{"formula": "Ta2AuZn", "sg": "P4/mmm", "xc": "PBEsol", "direction-averaged ρλ [10⁻¹⁶ Ω m²]": 9.574, "in-plane ρλ product [10⁻¹⁶ Ω m²]": 7.504, "ρλ along the c-axis [10⁻¹⁶ Ω m²]": 21.36, "Poisson's ratio (Voigt–Reuss–Hill average)": 0.319, "speed of sound (longitudinal, polycrystalline) [km/s]": 4.333, "polycrystalline shear wave velocity [km/s]": 2.236}
{"formula": "Y2InSe", "sg": "R-3m", "xc": "PBEsol", "direction-averaged ρλ [10⁻¹⁶ Ω m²]": 18.67, "in-plane ρλ product [10⁻¹⁶ Ω m²]": 19.36, "ρλ along the c-axis [10⁻¹⁶ Ω m²]": 17.43, "Poisson's ratio (Voigt–Reuss–Hill average)": 0.297, "speed of sound (longitudinal, polycrystalline) [km/s]": 4.315, "polycrystalline shear wave velocity [km/s]": 2.319}